DFT results

1. ScTiAg (P4/nmm): PET-OMAD-S (machine-learned potential) atomic volume 18.6 Å³ per atom
2. YIrGaAl4 (P4/mmm): DFT-r2SCAN DOS(E<sub>F</sub>) (with SOC) 0.21 per eV per atom
3. Zr(PO<sub>4</sub>)F (C2/c): DFT-r2SCAN B/G 1.43, longitudinal wave velocity 5.62 km s⁻¹, sound velocity v<sub>T</sub> (shear mode) 3.38 km s⁻¹, Debye-averaged speed of sound 3.74 km s⁻¹, Debye temperature (Θ<sub>D</sub>) 463 K, κ<sub>L</sub>,min 1.2 W/m-K
4. Pb<sub>3</sub>SnHgS<sub>5</sub> (R3m): OFR2 atomic volume 24.3 Å³ per atom
5. LiH<sub>2</sub>F<sub>3</sub> (Pnma): r2SCAN+rVV10 vibrational free energy at 50 K 130 meV/atom, vibrational free energy at 100 K 129 meV/atom, vibrational free energy at 200 K 121 meV/atom, vibrational free energy at 298 K 107 meV/atom, vibrational free energy at 600 K 37 meV/atom, vibrational free energy at 1000 K -104 meV/atom
6. LuTe3 (Cmcm): r2SCAN + spin-orbit coupling (remark: The undoped crystal's own electrons and holes change the coefficient by 10 μV/K or more up to 10²⁰ per cm³ at 300 K, up to 10²¹ at 600 K and up to 10²¹ at 900 K, and the second set's often at heavier doping and lower temperature too. Those values, of which some even have their sign reversed, hang on the overlap, and on giving electrons and holes the same relaxation time. r2SCAN can close a real gap) intrinsic Seebeck coefficient at 300 K -4 μV/K, intrinsic Seebeck coefficient at 600 K -7 μV/K, intrinsic Seebeck coefficient at 900 K -10 μV/K
7. MoRh6Sn (P4/mmm), Bi substituting for Sn, 1 in 4: DFT-r2SCAN unit-cell parameter a 3.877 Å, unit-cell parameter c 7.808 Å, average nearest-neighbor distance at the 12-coordinate dopant site 2.827 Å, relative variation of the volume per atom 0.800 %
8. La2Pt3InGa4 (C222), Cd substituting for Ga (site 1 of 3), 1 in 12: DFT-PBEsol ΔE<sub>sub</sub> 1.18 eV